| compound | symmetry | method | result |
|---|---|---|---|
| AgGa2AsTe2 | I-4m2 | r²SCAN | cell volume 334.6 Å³; number of atoms in the cell 12 |
| ZrTiO2 (zirconium titanium oxide) | P-6 | PBEsol | cell volume 137.2 Å³; number of formula units Z 3 |
| MgMnGe2O6 | C2/c | r2SCAN+U | cell volume (40 atoms) 456.0 Å³ |
| NaCuReCl6 (sodium copper rhenium chloride) | P21 | r2SCAN+rVV10 | cell volume 412.0 Å³; number of atoms in the cell 18; volume per atom 22.89 Å³ |
| Lu12Y11AgO24(O2)12 | Cm | r²SCAN | cell volume (144 atoms) 1799 Å³ |
| full-Heusler Mn2VAl | - | AM05 | cell volume (Z = 4) 188.8 Å³ |
| ordered Sc0.75In0.25N | R-3m | PBEsol | cell volume (hexagonal axes, 24 atoms) 275.9 Å³ |
| Cs2GeClBr3 | Immm | WC | cell volume 514.4 Å³; number of atoms in the cell 14; volume per atom 36.75 Å³ |
| intermetallic WNb3 | Pmma | PBEsol | cell volume 135.5 Å³; number of atoms in the cell 8 |
| ZnSnN2 | R3m | RPBE | cell volume (hexagonal axes) 173.7 Å³; number of formula units Z 3; volume per atom 14.48 Å³ |
| ordered Na0.5Li0.5TaS2 | P-3m1 | r2SCAN+D3(BJ) | cell volume 130.4 Å³; number of atoms in the cell 8 |
| vacancy-ordered double perovskite Cs2PtCl6 | Fm-3m | PBE | cell volume 1180 Å³; number of formula units Z 4 |
| Ca2Ti2S3O3 | Fmm2 | HSE06 | cell volume (40 atoms) 639.9 Å³; volume per atom 16.00 Å³ |
| CaZn3O4 (calcium zinc oxide) | Pmn21 | HSE06 | cell volume 209.8 Å³; number of atoms in the cell 16 |
| chalcopyrite AgAlSe2 | I-42d | MS-PBEl | cell volume (Z = 4) 399.3 Å³ |
| Ag2MgO4 (silver magnesium oxide) | I41/a | r²SCAN | cell volume (Z = 4) 318.4 Å³; volume per atom 11.37 Å³ |
| intermetallic Y6Pd2Ag | Immm | r²SCAN | cell volume 946.4 Å³; number of atoms in the cell 36 |
| TaMoIr6 | P-6m2 | r²SCAN | cell volume 117.4 Å³; number of atoms in the cell 8 |
| Pt3CoSi4 (platinum cobalt silicide) | P21/m | PBEsol | cell volume (16 atoms) 223.7 Å³ |
| wurtzite CuI | P63mc | GFN1-xTB (tight binding) | cell volume (Z = 2) 118.9 Å³ |
| CeMnAsO | P4/nmm | r²SCAN | cell volume (8 atoms) 148.3 Å³ |
| CuAl2SbTe2 | I-4m2 | r²SCAN | cell volume 337.2 Å³; number of formula units Z 2 |
| Y2GeTe | R-3m | r²SCAN | cell volume (hexagonal axes) 333.6 Å³; number of formula units Z 3; volume per atom 27.80 Å³ |
| intermetallic CaAu2 | Imma | r²SCAN | cell volume (Z = 4) 268.0 Å³ |